Computed values

| Crystal | Symmetry | Method | Remark | Result |
|---|---|---|---|---|
| TaPd2 | I4/mmm | r2SCAN | - | magnetic moment 0.00 μB per formula unit |
| Hf9Ru4Fe | P63/mmc | PBE | - | M_tot per f.u. 0.00 Bohr magnetons |
| BeCO3 | P4122 | PBE | - | total magnetic moment 0.00 μB/formula unit |
| Ba2Co3IrCu2 | Pm | r2SCAN | another spin order may be lower | magnetic moment 4.45 μB per formula unit |
| SnTe | Cmcm | r²SCAN+rVV10 | - | magnetic moment 0.00 μB per formula unit |
| CuReO4 | Cmcm | r²SCAN+U | - | net moment per formula unit 0.00 μB |
| CaPd2Sb | Pnma | r2SCAN | - | M_tot per f.u. 0.00 Bohr magnetons |
| ScU3Re8 | P3m1 | PBEsol | another spin order may be lower | total magnetic moment per formula unit 1.41 μB |